| Formula | Functional | Remark | Young's modulus [GPa] | Mean bond length [Å] | Formation energy [eV/atom] | Pressure [GPa] |
|---|---|---|---|---|---|---|
| amorphous Si40H30N30 at 1.985 g/cm³ | r2SCAN+rVV10 | a learned potential made the glass | 73.792 | 1.867 | -0.507 | -1.292 |